formula, space group, system, theory, avg. NN spacing (Ga–P) [angstrom], avg. NN spacing (Ga–As) [angstrom]
GaP0.375As0.625, P63mc, random alloy, r²SCAN, 2.38, 2.44